La$_2$Co$_5$Si$_4$ (space group Fmmm)
functional: r²SCAN
remark: metallic, and in good metals electrons carry most of the heat
bulk over shear modulus: 1.85
longitudinal sound speed: 5.73 km/s
transverse sound speed: 3.21 km/s
mean sound speed: 3.57 km/s
Debye temperature: 425 K
minimum lattice thermal conductivity: 1.1 W/(m K)

U$_3$Np$_2$P$_2$ (space group C2/m)
functional: r²SCAN
resistivity times mean free path along worst axis: 86.3 ×10⁻¹⁶ Ω m²

NaLi$_2$RhH$_6$ (space group P-3m1)
functional: r²SCAN
electron mass (in the ab plane): 0.51 m_e
electron mass (along c): 0.70 m_e

Li6NiCo(CO3)2(PO4)2 (space group Pm)
functional: r²SCAN+U
magnetic moment: 0.00 μB per atom

LaCrS$_3$(010) surface (space group Pnma), 3.8 Å thick layer
functional: r²SCAN+rVV10
surface electron affinity: 4.83 eV

Co$_2$Pt$_2$Cu$_3$(001) surface (space group C2/m), 11.9 Å thick layer
functional: r²SCAN
mean distance to the nearest neighbour: 2.515 Å
distance between the film's outermost nuclei: 10.90 Å
shortest distance between two atoms: 2.471 Å

MnAu$_6$Zn$_8$ (space group R-3)
functional: r²SCAN
sizes of spin moments (with spin-orbit coupling, Mn): 4.21 μB

hexagonal erbium manganite (space group P6$_3$cm)
functional: r²SCAN+U
remark: 4f levels left out
energy above hull: 0.0 meV/atom
density: 7.39 g/cm³
net moment without 4f moments: 1.33 μB per formula unit
measured: density 7.282 g/cm³ (hexagonal, X-ray diffraction)

Sc$_3$NbRu$_4$ (space group I4/mmm)
functional: r²SCAN
shear modulus: 84.7 GPa
Young's modulus: 219 GPa
Poisson ratio: 0.30
density: 8.16 g/cm³
hydrostatic bulk modulus: 179 GPa
universal anisotropy index: 0.38

Hf$_3$Si (space group Pm-3m)
functional: r²SCAN
reflectance (450 nm): 51 %
reflectance (550 nm): 63 %
reflectance (633 nm): 60 %
reflectance (650 nm): 60 %

TiTa2W (space group Fm-3m)
functional: r²SCAN
volume: 17.1 Å³ per atom

orthorhombic TiNiSi (space group Pnma), holes
functional: HSE06 with spin–orbit coupling
Seebeck coefficient at 300 K (doping 1e+18 per cm³): -17 μV/K
Seebeck coefficient at 300 K (doping 1e+19 per cm³): -16 μV/K
Seebeck coefficient at 300 K (doping 1e+20 per cm³): -5 μV/K
Seebeck coefficient at 300 K (doping 1e+21 per cm³): 52 μV/K